| compound | functional | remark | theoretical band gap Eg of the slab [eV] |
|---|---|---|---|
| amorphous-SiO2/mostly crystalline HfO2 interface with an oxide layer of La and Tl in a 75:25 ratio | r²SCAN with HSE06's opening | a learned potential made the glass | 4.559 |
| amorphous-SiO2/mostly crystalline HfO2 interface with an oxide layer of Tm and Zr in a 50:50 ratio | r²SCAN with HSE06's opening | a learned potential made the glass; 4f levels left out | 5.038 |